DFT results

When tetragonal Zr₃Sb in I-4, no. 82 is calculated with r²SCAN, the states at the Fermi level per eV per atom of its element (Zr 4d) is 0.69, the states at the Fermi level per eV per atom of its element (Sb 5s) is 0.009 and the states at the Fermi level per eV per atom of its element (Sb 5p) is 0.076.

We ran r²SCAN on tetragonal GaCo₂Zr₅ in I4/mcm, no. 140 and found that its states at the Fermi level per eV per atom of its element (Zr 4d) is 0.85, its states at the Fermi level per eV per atom of its element (Co 3d) is 0.69, its states at the Fermi level per eV per atom of its element (Ga 4s) is 0.028 and its states at the Fermi level per eV per atom of its element (Ga 4p) is 0.29.